Q: What does r²SCAN give for SrCd₂ (Imma, No. 74)?
A: The interband ε_2 at 3 eV is 6.1 and the interband ε_2 at 5 eV is 3.3.

Task: estimate the r²SCAN result for CaYAu2In4 (Amm2).
Answer: interband ε_2 at 3 eV 14 and interband ε_2 at 5 eV 4.5

Q: What does r²SCAN give for Ca7Tl2PbN2 (Cmmm)?
A: The interband ε_2 at 0.5 eV is 9.3, the interband ε_2 at 0.75 eV is 5.2, the interband ε_2 at 1 eV is 3.7, the interband ε_2 at 1.25 eV is 4.6, the interband ε_2 at 1.5 eV is 8.8 and the interband ε_2 at 2 eV is 15.

Q: What does r²SCAN give for Ca₂Cu₃ (Immm, No. 71)?
A: The interband ε_2 at 0.5 eV is 77, the interband ε_2 at 0.75 eV is 46, the interband ε_2 at 1 eV is 23, the interband ε_2 at 1.25 eV is 17, the interband ε_2 at 1.5 eV is 14 and the interband ε_2 at 2 eV is 8.3.

Q: What does r²SCAN give for PrRh₃B (Pm3̄m, No. 221)?
A: The interband ε_2 at 3 eV is 16 and the interband ε_2 at 5 eV is 10.

Q: What does r²SCAN give for Ca₅Ir₂Zn₅ (C2/m, No. 12)?
A: The interband ε_2 at 3 eV is 9.5 and the interband ε_2 at 5 eV is 3.2.

Task: estimate the r²SCAN result for MoRhP (P6̄2m, No. 189).
Answer: interband ε_2 at 3 eV 17 and interband ε_2 at 5 eV 12

Q: What does r²SCAN give for Hf₃AgN (Cmcm, No. 63)?
A: The interband ε_2 at 0.5 eV is 34, the interband ε_2 at 0.75 eV is 24, the interband ε_2 at 1 eV is 28, the interband ε_2 at 1.25 eV is 23, the interband ε_2 at 1.5 eV is 19 and the interband ε_2 at 2 eV is 19.

Task: estimate the r²SCAN result for BaMg₄Pd₂ (P4₂/mnm, No. 136).
Answer: interband ε_2 at 0.5 eV 55, interband ε_2 at 0.75 eV 39, interband ε_2 at 1 eV 36, interband ε_2 at 1.25 eV 30, interband ε_2 at 1.5 eV 21 and interband ε_2 at 2 eV 12

Task: estimate the r²SCAN result for SrPt2CuGa (I-4m2).
Answer: interband ε_2 at 0.5 eV 102, interband ε_2 at 0.75 eV 40, interband ε_2 at 1 eV 19, interband ε_2 at 1.25 eV 14, interband ε_2 at 1.5 eV 13 and interband ε_2 at 2 eV 15

Task: estimate the r2SCAN+rVV10 result for LaPtBi (P63mc).
Answer: interband ε_2 at 3 eV 14 and interband ε_2 at 5 eV 12

Task: estimate the r²SCAN result for BaNi2Rh (Pmmn).
Answer: interband ε_2 at 3 eV 13 and interband ε_2 at 5 eV 4.9